Simulation summary

MACE-MPA-0 (machine-learned potential) run on Fe₃PtNi₈ (Pmmm) finished: unit cell volume = 139.7 Å³, number of formula units Z = 1
HSE run on ZrAl₇ (Fm3̄m) finished: cell volume = 544.1 Å³, number of atoms in the cell = 32
MACE-MPA-0 (machine-learned potential) run on Ti₂NbMoS₈ (C2/m) finished: unit cell volume = 462.7 Å³, number of formula units Z = 2, volume per atom = 19.28 Å³
PBE+D3(BJ) run on SbB₅N₆ (Amm2) finished: cell volume = 250.2 Å³, number of atoms in the cell = 24
RPBE+D3 run on KLaSn₂O₆ (P4/mmm) finished: volume of the unit cell = 138.9 Å³, number of atoms in the cell = 10
DFT-LDA run on HfFe₄Cu (F4̄3m) finished: unit cell volume (24 atoms) = 284.8 Å³
GGA-PBEsol run on strontium monofluorophosphate (P2₁/c) finished: unit cell volume = 325.8 Å³, number of atoms in the cell = 24
PET-OMat-S (machine-learned potential) run on CuAg₃Au₃In₅ (P3m1) finished: volume of the conventional unit cell (12 atoms) = 270.8 Å³, volume per atom = 22.57 Å³
r²SCAN run on V2O (P21/c) finished: cell volume V (12 atoms) = 127.1 Å³
r2SCAN+D3(BJ) run on HfSeTe (P-3m1) finished: volume of the conventional unit cell = 167.6 Å³, number of atoms in the cell = 6
PET-OMat-S (machine-learned potential) run on TiRh6Ga (P4/mmm) finished: unit cell volume (Z = 1) = 113.7 Å³
r2SCAN+U run on Cs₃NiSiO₅ (P1) finished: unit cell volume = 435.0 Å³, number of atoms in the cell = 20